Within DFT-r2SCAN, a (312) slab of tetragonal HfW₇ (P4/mmm, no. 123) is found to have a surface energy of 3.5 J/m2.

Within DFT-r2SCAN, AgBC4N4 (P-43m) is found to have a static dielectric constant of 3.